formula & space group & system & method & remark & volume per atom [A^3/atom] \\
\hline
CaAgBi & P63mc & - & DFT-PBEsol & - & 25.6 \\
Pd5In7 & I4mm & - & SG4 & - & 20.0 \\
Mn3Pd7 & C2/m & non-spin-polarized & DFT-PBEsol & - & 13.5 \\
Ag2Cu(SO4)F2 & Cm & - & DFT-r2SCAN & - & 13.3 \\
NaMgHgSb & F-43m & - & DFT-r2SCAN & - & 24.0 \\
Ta4W & R-3m & under uniaxial strain of -3% in the [11-20] direction & DFT-HSE06 & - & 17.4 \\
Pt2RhGe & I4/mcm & - & DFT-r2SCAN & - & 14.8 \\
AgCr2BiBr8 & I422 & - & DFT-PBEsol & not the ground state & 26.6 \\
Ta4Mo2C3 & P3m1 & - & DFT-PBEsol & - & 13.1 \\
MgCu2Ga2S5 & Cm & - & DFT-HSE06 & - & 19.7 \\
La2MgIr4Ge3 & P-4m2 & - & DFT-r2SCAN & - & 18.9 \\
In3Sn5 & Pmmm & - & DFT-r2SCAN & - & 27.0 \\